Q: What does r2SCAN+SOC give for electrons in IrBi2 (P21/c) (remark: The undoped crystal's own electrons and holes change the coefficient by 10 μV/K or more up to 10¹⁹ per cm³ at 300 K, up to 10²⁰ at 600 K and up to 10²⁰ at 900 K, and the second set's often at heavier doping and lower temperature too. Those values, of which some even have their sign reversed, hang on the overlap, and on giving electrons and holes the same relaxation time. HSE06 gives these bands a gap of 0.07 eV)?
A: The maximum PF/τ at 300 K is 10 ×10¹⁰ W/(m K² s), the maximum PF/τ at 600 K is 37 ×10¹⁰ W/(m K² s) and the maximum PF/τ at 900 K is 62 ×10¹⁰ W/(m K² s).